First-principles data

According to r2SCAN+rVV10, face-centered cubic Pt (100)/cubic RuTe2 (100) has a shortest interfacial contact distance of 2.52 angstrom and an interfacial dipole shift of 1.14 eV. At the HSE06 hybrid DFT level, chalcopyrite ZnSnN2 (110) (6.7 Å thick) shows a surface ionization energy of 6.09 eV.